Simulation summary

1. As2GeTi4Zr2 [Amm2], at 4.5 GPa: GGA-PBEsol volume per atom 16.7 Å³ per atom